CoAgTe$_{4}$ in P2/m, at 0.5 GPa by r2SCAN meta-GGA -> lowest zone-center optical phonon frequency (negative if imaginary) 59.72 cm⁻¹
Na$_{2}$Ag$_{2}$TiS$_{4}$ in C222 by PET-MAD-S 1.6 (machine-learned potential) -> lowest zone-center optical phonon frequency (negative if imaginary) -49.62 cm⁻¹
La$_{2}$Ni$_{2}$GaAs in P$\bar{6}$m2 by HSE06 hybrid DFT -> lowest zone-center optical phonon frequency (negative if imaginary) 54.33 cm⁻¹
Cs$_{2}$LiWF$_{6}$ in Fm$\bar{3}$m by r2SCAN meta-GGA -> lowest zone-center optical phonon frequency (negative if imaginary) 31.57 cm⁻¹
Ga2BAs3 in Imm2, on the lattice of Ga2BP3 by PET-MAD-S 1.6 (machine-learned potential) -> lowest zone-center optical phonon frequency (negative if imaginary) 82.70 cm⁻¹
L12 HfPt3 in Pm-3m, -2.25% biaxial strain in the (001) plane by HSE06 hybrid DFT -> lowest zone-center optical phonon frequency (negative if imaginary) 108.7 cm⁻¹
Ba2Ag2In in Immm by PET-MAD-S 1.6 (machine-learned potential) -> lowest zone-center optical phonon frequency (negative if imaginary) 56.78 cm⁻¹
CdMgZnSSe2 in Cc by DFT (PBEsol) -> lowest zone-center optical phonon frequency (negative if imaginary) 45.75 cm⁻¹, mean electronic dielectric constant ε$_{∞}$ 6.061, orientationally averaged refractive index in the long-wavelength limit 2.462
CdHgZn$_{2}$Se$_{4}$ in P3m1, +4.5% shear strain between [11-20] and [1-100] by HSE06 hybrid DFT -> lowest zone-center optical phonon frequency (negative if imaginary) 24.39 cm⁻¹
CaGeF$_{6}$ in R$\bar{3}$ by r2SCAN meta-GGA (remark: doubtful: two programs disagree under PBEsol) -> lowest zone-center optical phonon frequency (negative if imaginary) 96.64 cm⁻¹
Ga$_{3}$Al$_{2}$N$_{4}$P in Cm, +2% biaxial strain in the (010) plane, other dimensions held by PET-OMat-S (machine-learned potential) -> lowest zone-center optical phonon frequency (negative if imaginary) 109.9 cm⁻¹
NaTlS2 in P-6m2 by DFT (PBEsol) -> lowest zone-center optical phonon frequency (negative if imaginary) 84.35 cm⁻¹
Sr$_{2}$ScBiO$_{6}$ in R$\bar{3}$ by HSE06 hybrid DFT -> lowest zone-center optical phonon frequency (negative if imaginary) -31.08 cm⁻¹
beryllium selenide (BeSe) in P4$_{2}$/mnm, -2% uniaxial strain along [001] by GFN1-xTB (tight binding) -> lowest zone-center optical phonon frequency (negative if imaginary) 57.03 cm⁻¹
HfNb$_{3}$Si$_{2}$C$_{6}$ in P3m1 by r2SCAN meta-GGA -> lowest zone-center optical phonon frequency (negative if imaginary) 46.84 cm⁻¹
1T-platinum disulphide, +2.25% shear strain between [1-100] and [0001] by vdW-DF3-opt2 (remark: doubtful: it relaxed to a cell whose proportions differ from the given one's by over 8%) -> lowest zone-center optical phonon frequency (negative if imaginary) 288.3 cm⁻¹
In$_{4}$AlPAs$_{4}$ in Imm2, +3% uniaxial strain along [100], other dimensions held by PET-OMAD-S (machine-learned potential) -> lowest zone-center optical phonon frequency (negative if imaginary) 44.35 cm⁻¹
ZrAuGe2 in P4/nmm, on the lattice of ZrCuGe2 by HSE06 hybrid DFT -> lowest zone-center optical phonon frequency (negative if imaginary) 32.66 cm⁻¹
ScZrP$_{2}$ in R$\bar{3}$m by r2SCAN meta-GGA -> lowest zone-center optical phonon frequency (negative if imaginary) 172.6 cm⁻¹
Ti$_{2}$ZrS$_{4}$Se$_{2}$ in P3m1, +1% biaxial strain in the (0001) plane, other dimensions held by rVV10 -> lowest zone-center optical phonon frequency (negative if imaginary) 19.98 cm⁻¹
CaMnSi$_{2}$O$_{6}$ in R$\bar{3}$, -3% uniaxial strain along [11-20] by rigid-ion Morse (force field) -> lowest zone-center optical phonon frequency (negative if imaginary) 91.63 cm⁻¹
Cd$_{2}$Mg$_{2}$SSe$_{3}$ in P3m1 by HSE06 hybrid DFT -> lowest zone-center optical phonon frequency (negative if imaginary) 33.47 cm⁻¹
Al5P2As2Sb in Imm2, at 4 GPa by r2SCAN meta-GGA -> lowest zone-center optical phonon frequency (negative if imaginary) 61.46 cm⁻¹, average lattice thermal conductivity at 300 K 33.17 W/m·K, orientation-averaged phonon thermal conductivity at 300 K for isotopically pure material 33.45 W/m·K
Mg$_{6}$ZnGa in I4/mmm by DFT (PBEsol) -> lowest zone-center optical phonon frequency (negative if imaginary) 77.56 cm⁻¹
diindium selenide (In$_{2}$Se) in C2/m by PET-OMat-S (machine-learned potential) -> lowest zone-center optical phonon frequency (negative if imaginary) 24.48 cm⁻¹
CuGaGe$_{2}$O$_{6}$ in R3 by SevenNet-l3i5 (machine-learned potential) -> lowest zone-center optical phonon frequency (negative if imaginary) 86.47 cm⁻¹
barium zirconium oxide (BaZrO$_{3}$) in C222$_{1}$, on the lattice of BaTiO3 by r2SCAN meta-GGA -> lowest zone-center optical phonon frequency (negative if imaginary) -102.3 cm⁻¹, mean electronic dielectric constant ε$_{∞}$ 4.463, orientationally averaged refractive index in the long-wavelength limit 2.113 [experiment: unstrained BaZrO3 (Pm-3m): electronic permittivity 4]
Nb$_{4}$SnC$_{2}$P in P$\bar{6}$m2 by DFT (PBEsol) -> lowest zone-center optical phonon frequency (negative if imaginary) 86.64 cm⁻¹, phonon-limited basal-plane resistivity at 300 K 16.34 μΩ·cm, c-axis ρ$_{e}$-ph at 300 K 43.68 μΩ·cm, electron-phonon interaction constant lambda 0.435, 300 K electron mean free path 6.412 nm
Nb$_{3}$W$_{2}$Mo$_{2}$ in R$\bar{3}$m by DFT (PBEsol) -> lowest zone-center optical phonon frequency (negative if imaginary) 138.0 cm⁻¹
LaScNi$_{2}$Sn$_{2}$ in P$\bar{3}$m1, at 1 GPa by DFT (PBEsol) -> lowest zone-center optical phonon frequency (negative if imaginary) 93.28 cm⁻¹
tetragonal yttrium disilicide, +1.5% biaxial strain in the (001) plane, other dimensions held by DFT (PBEsol) -> lowest zone-center optical phonon frequency (negative if imaginary) 101.5 cm⁻¹
ZrPd$_{3}$Au$_{2}$ in Cmmm, +2% biaxial strain in the (001) plane, other dimensions held by EAM (force field) -> lowest zone-center optical phonon frequency (negative if imaginary) 66.45 cm⁻¹